r2SCAN+rVV10 predicts that AgIO2F2 (space group Cmcm, orthorhombic) has an energy above the convex hull of 0.0 meV/atom, an atomization energy per atom of 2.94 eV/atom, a calculated density of 5.20 g/cc and a ΔH_f (incl. SOC) of -0.912 eV/atom.
DFT-r2SCAN gives TlCr2PaO8 (space group C2/m, monoclinic) an energy above the convex hull of 122 meV/atom, an atomization energy per atom of 5.48 eV/atom, a calculated density of 5.05 g/cc and a ΔH_f (incl. SOC) of -2.295 eV/atom.
r2SCAN+rVV10 gives TiTeSe4 (space group P2/m) an energy above the convex hull of 27 meV/atom, an atomization energy per atom of 3.67 eV/atom, a calculated density of 5.41 g/cc and a ΔH_f (incl. SOC) of -0.625 eV/atom.
r2SCAN+rVV10 gives UHI2 (space group R3m, rhombohedral) an energy above the convex hull of 0.0 meV/atom, an atomization energy per atom of 3.85 eV/atom, a calculated density of 7.22 g/cc and a ΔH_f (incl. SOC) of -1.002 eV/atom.